Computed values

Within MACE-MPA-0 (machine-learned potential), La3As2 (C2/m) is found to have a volume of the conventional unit cell of 337.1 Å³ and a number of atoms in the cell of 10. Ir2Ni4Al2C (P4/mmm) was studied in DFT-PBEsol, where its volume of the conventional unit cell equals 104.4 Å³ and its number of atoms in the cell equals 9. Ti5P6 (Cmmm) was studied in DFT (r2SCAN), where its volume of the conventional unit cell (Z = 2) equals 348.9 Å³ and its volume per atom equals 15.86 Å³. Within LAK, RbPb2Br5 (I4/mcm) is found to have a volume of the conventional unit cell of 1092 Å³ and a number of atoms in the cell of 32.